C15 LaOs2 in Fd-3m, No. 227 by r2SCAN -> energy above hull 87 meV/atom, cohesive energy 6.75 eV/atom, states at Fermi level 1.07 per eV per atom, unenhanced Sommerfeld coefficient 7.59 mJ/(mol K²), density 14.98 g/cm³, formation energy with spin-orbit coupling -0.056 eV/atom
Ba2Sr3Ag4 in P2_1/c, No. 14 by r2SCAN -> energy above hull 4 meV/atom, cohesive energy 2.58 eV/atom, states at Fermi level 0.64 per eV per atom, unenhanced Sommerfeld coefficient 13.59 mJ/(mol K²), density 5.03 g/cm³
Zr3Ni in Pm-3n, No. 223 by PBEsol+DMFT -> electronic heat capacity coefficient γ 14.836 mJ/(mol K²)
Sc4CSb2N in P-3m1, No. 164 by r2SCAN -> energy above hull 125 meV/atom, cohesive energy 5.34 eV/atom, states at Fermi level 0.51 per eV per atom, unenhanced Sommerfeld coefficient 9.68 mJ/(mol K²), density 5.35 g/cm³, formation energy with spin-orbit coupling -1.139 eV/atom
BaPt2Al9 in I4_1/amd, No. 141 by r2SCAN -> energy above hull 57 meV/atom, cohesive energy 4.36 eV/atom, states at Fermi level 0.34 per eV per atom, unenhanced Sommerfeld coefficient 9.5 mJ/(mol K²), density 6.02 g/cm³, formation energy with spin-orbit coupling -0.542 eV/atom
Ca2LaS3 in P-3m1 by r2SCAN -> energy above hull 40 meV/atom, cohesive energy 5.24 eV/atom, states at Fermi level 0.26 per eV per atom, unenhanced Sommerfeld coefficient 3.66 mJ/(mol K²), density 3.65 g/cm³
Ca3Mg2Ag4 in C2/m by r2SCAN -> energy above hull 28 meV/atom, cohesive energy 2.59 eV/atom, states at Fermi level 0.51 per eV per atom, unenhanced Sommerfeld coefficient 10.89 mJ/(mol K²), density 4.43 g/cm³
ordered Mg0.5Cd0.5Se in Cm, No. 8 by r2SCAN+rVV10 -> isochoric heat capacity (50 K) 18.2 J/(mol K), isochoric heat capacity (100 K) 32.6 J/(mol K), isochoric heat capacity (200 K) 43.8 J/(mol K), isochoric heat capacity (298 K) 46.8 J/(mol K), isochoric heat capacity (600 K) 49.2 J/(mol K), isochoric heat capacity (1000 K) 49.6 J/(mol K)
SrCaAg2Bi2 in P-3m1, No. 164 by r2SCAN+rVV10 -> energy above hull 15 meV/atom, cohesive energy 3.26 eV/atom, states at Fermi level 0.02 per eV per atom, unenhanced Sommerfeld coefficient 0.36 mJ/(mol K²), density 7.55 g/cm³, formation energy with spin-orbit coupling -0.645 eV/atom
Si0.41B0.34Na0.25Ox glass by r2SCAN+rVV10 (remark: a learned potential made the glass) -> vibrational entropy at 300 K 1.88 k_B per atom, zero-point energy 104 meV/atom
La2AgZn7 in P-4m2, No. 115 by r2SCAN -> energy above hull 24 meV/atom, cohesive energy 2.44 eV/atom, states at Fermi level 0.77 per eV per atom, unenhanced Sommerfeld coefficient 18.3 mJ/(mol K²), density 7.09 g/cm³
Ni3Sn4 by r2SCAN -> volume change on forming from the elements -12.47 %, heat of formation -165.48 kJ/mol, energy above competing phases -7.56 kJ/mol, Young's modulus 142.300 GPa, bulk modulus 112.4 GPa, shear modulus 55.2 GPa
CuMn2InSe4 in I-42m, No. 121 by r2SCAN+rVV10 -> vibrational entropy (50 K) 49.6 J/(mol K), vibrational entropy (100 K) 122.4 J/(mol K), vibrational entropy (200 K) 233.6 J/(mol K), vibrational entropy (298 K) 308.0 J/(mol K), vibrational entropy (600 K) 444.0 J/(mol K), vibrational entropy (1000 K) 544.8 J/(mol K)
Mn2Sc2O7 in Fd-3m, No. 227 by r2SCAN+U -> isochoric heat capacity (50 K) 19 J/(mol K), isochoric heat capacity (100 K) 65 J/(mol K), isochoric heat capacity (200 K) 150 J/(mol K), isochoric heat capacity (298 K) 199 J/(mol K), isochoric heat capacity (600 K) 251 J/(mol K), isochoric heat capacity (1000 K) 265 J/(mol K)
NiInO3 in P2_1/c, No. 14 by PET-OMat, harmonic, at constant volume, on a structure that the potential relaxed and DFT didn't -> harmonic heat capacity at 298 K by a learned potential 102.0 J/(mol K)
W2RuAl3 in P6_3/mmc, No. 194 by PBEsol+DMFT -> electronic heat capacity coefficient γ 6.108 mJ/(mol K²)
Ti2Si in P4/nmm by PBEsol+DMFT -> electronic heat capacity coefficient γ 7.902 mJ/(mol K²)
Sc2CrIr5B2 in P4/mbm, No. 127 by r2SCAN -> isochoric heat capacity (50 K) 53 J/(mol K), isochoric heat capacity (100 K) 126 J/(mol K), isochoric heat capacity (200 K) 192 J/(mol K), isochoric heat capacity (298 K) 218 J/(mol K), isochoric heat capacity (600 K) 240 J/(mol K), isochoric heat capacity (1000 K) 246 J/(mol K)
LaScMgGe2 in I-4m2, No. 119 by r2SCAN -> energy above hull 39 meV/atom, cohesive energy 4.27 eV/atom, states at Fermi level 0.29 per eV per atom, unenhanced Sommerfeld coefficient 3.40 mJ/(mol K²), density 5.13 g/cm³
Sr2Cu3Ga4Al in P-4m2, No. 115 by r2SCAN -> energy above hull 85 meV/atom, cohesive energy 3.38 eV/atom, states at Fermi level 0.40 per eV per atom, unenhanced Sommerfeld coefficient 9.5 mJ/(mol K²), density 5.82 g/cm³
Pd4AuBi2 in C2/m, No. 12 by r2SCAN -> energy above hull 23 meV/atom, cohesive energy 3.70 eV/atom, states at Fermi level 0.45 per eV per atom, unenhanced Sommerfeld coefficient 7.42 mJ/(mol K²), density 13.08 g/cm³, formation energy with spin-orbit coupling -0.150 eV/atom
La3Ir in Pnma by r2SCAN -> vibrational entropy (50 K) 50.4 J/(mol K), vibrational entropy (100 K) 106.0 J/(mol K), vibrational entropy (200 K) 171.2 J/(mol K), vibrational entropy (298 K) 210.4 J/(mol K), vibrational entropy (600 K) 279.6 J/(mol K), vibrational entropy (1000 K) 330.8 J/(mol K)
ordered Mg0.5Zn0.5S in I-42d, No. 122 by r2SCAN -> vibrational entropy (50 K) 4.8 J/(mol K), vibrational entropy (100 K) 16.0 J/(mol K), vibrational entropy (200 K) 37.8 J/(mol K), vibrational entropy (298 K) 54.6 J/(mol K), vibrational entropy (600 K) 87.2 J/(mol K), vibrational entropy (1000 K) 112.2 J/(mol K)
Nb2RhSe6 in C2/m, No. 12 by r2SCAN+rVV10 -> energy above hull 75 meV/atom, cohesive energy 4.74 eV/atom, states at Fermi level 0.30 per eV per atom, unenhanced Sommerfeld coefficient 6.39 mJ/(mol K²), density 6.43 g/cm³